Calculated properties

| Compound | Symmetry | Method | Result |
|---|---|---|---|
| Ag2SnSeS2 | Cmc21 | r2SCAN+rVV10 | average volume per atom 25 Å³/atom |
| AsCa₂Cd₂ClS₂ | Imm2, orthorhombic | r2SCANh | theoretical minimum direct band gap 1.405 eV |